DFT results

| Crystal | Space group | Method | Remark | Result |
|---|---|---|---|---|
| cubic Re3Ge | Pm-3n | MACE-MPA-0 (machine-learned potential) | - | unit cell volume (Z = 2) 117.6 Å³ |
| hexagonal sodium nitride (Na3N) | P63/mmc | DFT (LDA) | - | unit cell volume (Z = 2) 121.7 Å³ |
| triclinic scandium dioxide (ScO2) | P-1 | DFT-HSE06 | doubtful: the cell isn't fully relaxed | unit cell volume 98.87 Å³; number of formula units Z 3 |
| BaMgSi | P-62m | DFT-r2SCAN | - | unit cell volume 257.9 Å³; number of formula units Z 3 |
| MgMoN2 | P63/mmc | DFT-r2SCAN | - | unit cell volume (8 atoms) 77.12 Å³; volume per atom 9.640 Å³ |
| trigonal Mg2Zn2S3Se | P3m1 | DFT-PBEsol | - | unit cell volume 173.6 Å³; number of formula units Z 1 |
| rhombohedral K2Sn2O3 | R-3m | MACE-MPA-0 (machine-learned potential) | - | unit cell volume (hexagonal axes, 21 atoms) 482.6 Å³ |
| Rb2LiIrBr6 | P-3m1 | DFT-PBEsol | - | unit cell volume 295.7 Å³; number of atoms in the cell 10 |
| TaVCSi | R3m | DFT-PBE | - | unit cell volume (hexagonal axes, 12 atoms) 156.0 Å³; volume per atom 13.00 Å³ |
| rhombohedral ScTiO3 | R-3c | MACE-MPA-0 (machine-learned potential) | - | unit cell volume (hexagonal axes) 328.4 Å³; number of atoms in the cell 30; volume per atom 10.95 Å³ |
| monoclinic Tl2SrPbI6 | C2/m | PET-MAD-S 1.6 (machine-learned potential) | - | unit cell volume 859.5 Å³; number of atoms in the cell 20 |
| double perovskite Sr2CoNbO6 | Fm-3m | DFT (LDA) | - | unit cell volume (Z = 4) 446.2 Å³ |
| monoclinic NaCu3Hg2Ge2S8 | C2 | DFT-PBEsol | - | unit cell volume (32 atoms) 657.7 Å³ |
| orthorhombic AlIn3P2AsSb | Pmm2 | DFT-PBEsol | - | unit cell volume (8 atoms) 214.6 Å³; volume per atom 26.83 Å³ |
| tetragonal Ca2CdN2 | I4/mmm | optB86b-vdW | - | unit cell volume (10 atoms) 169.3 Å³ |
| SrTiO3 | Amm2 | DFT-PBE | - | unit cell volume 123.3 Å³; number of atoms in the cell 10 |
| Sc2SnSe4 | Pnma | r2SCAN+rVV10 | - | unit cell volume 700.8 Å³; number of formula units Z 4 |
| trigonal SnSi3 | P3m1 | PET-OMat-S (machine-learned potential) | - | unit cell volume 95.73 Å³; number of formula units Z 1 |
| Ag2HgPbTe4 | I-42m | DFT-r2SCAN | - | unit cell volume 557.4 Å³; number of atoms in the cell 16 |
| tetragonal In4NPAs2 | P-4m2 | GFN1-xTB (tight binding) | - | unit cell volume (8 atoms) 193.6 Å³; volume per atom 24.20 Å³ |
| Pd6BeIn2 | P-62m | DFT-r2SCAN | - | unit cell volume 138.2 Å³; number of atoms in the cell 9 |
| monoclinic Sn3S4Se2 | Cm | PET-OMAD-S+D3(BJ) (machine-learned potential) | - | unit cell volume (Z = 2) 394.2 Å³; volume per atom 21.90 Å³ |
| Rb4Pd | Cmcm | r2SCAN+rVV10 | - | unit cell volume (Z = 4) 1310 Å³ |
| orthorhombic Ca2NiPd | Immm | r2SCAN+rVV10 | - | unit cell volume (Z = 2) 162.2 Å³ |